Simulation summary

We ran r²SCAN on AuYSb in No. 194 and found that its ε′(633 nm) is 8.8 and its imaginary permittivity ε″ at 633 nm is 22.

When Bi2Pt2Sr in No. 11 is calculated with r²SCAN+rVV10, the ε′(633 nm) is -1.9 and the imaginary permittivity ε″ at 633 nm is 12.

We ran r²SCAN+rVV10 on Sr4La2Sb3O2 in I4/mmm and found that its ε′(633 nm) is 10 and its imaginary permittivity ε″ at 633 nm is 2.7.

When Ta4TiB6 in No. 65 is calculated with r²SCAN, the ε′(633 nm) is -0.88 and the imaginary permittivity ε″ at 633 nm is 21.

When BiAu3Ba in No. 12 is calculated with r²SCAN+rVV10, the ε′(633 nm) is -4.3 and the imaginary permittivity ε″ at 633 nm is 16.

We ran r²SCAN on PtPd3Ca2As4 in No. 115 and found that its ε′(633 nm) is -7.8 and its imaginary permittivity ε″ at 633 nm is 9.6.

When Sc4CoCu2Al in R-3m is calculated with r²SCAN, the ε′(633 nm) is 1.0 and the imaginary permittivity ε″ at 633 nm is 13.

We ran r²SCAN on NiAs-type CrTe in P63/mmc and found that its ε′(633 nm) is 1.0 and its imaginary permittivity ε″ at 633 nm is 4.1.

When Rh2TiMg in No. 225 is calculated with r²SCAN, the ε′(633 nm) is 2.2 and the imaginary permittivity ε″ at 633 nm is 14.

We ran r²SCAN on PtRhNb in No. 63 and found that its ε′(633 nm) is 2.3 and its imaginary permittivity ε″ at 633 nm is 33.

When In9Ag3Sr in No. 12 is calculated with r²SCAN, the ε′(633 nm) is -26 and the imaginary permittivity ε″ at 633 nm is 24.

We ran r²SCAN on Pt6PdRh in No. 123 and found that its ε′(633 nm) is -22 and its imaginary permittivity ε″ at 633 nm is 25.